Computed values

formula	symmetry	system	functional	result
Ti4C3N	R-3m	spin-orbit: if heavy	r2SCAN	ρ_ph(300 K) along the best-conducting direction (r2SCAN, SOC-corrected where applicable) 11.96 micro-ohm cm; ratio of worst-direction to best-direction resistivity in r2SCAN, after any SOC correction 1.67; electrical resistivity due to phonon scattering at 77 K in the Ziman approximation, using r2SCAN with any correction for spin-orbit interaction 0.58 micro-ohm cm; d ln ρ_e-ph/dT at T = 300 K (r2SCAN, SOC-corrected where applicable) 0.522 % per K; Drude relaxation time at 300 K 18.13 fs; ħω_p (r²SCAN) 4.42 eV
Nb2B	I4/m	-	r2SCAN	ρ_ph(300 K) along the best-conducting direction (r2SCAN, SOC-corrected where applicable) 23.59 micro-ohm cm